triclinic Fe2Sb2SeS (P-1, no. 2) by M06-2X -> calculated band gap 2.79 eV